DFT results

Crystal; Theory; Work of separation [J/m²]; Shortest distance across [Å]
monoclinic La2Si2O7(001) on a cubic CaS(100) substrate; r2SCAN+rVV10; 0.659; 2.33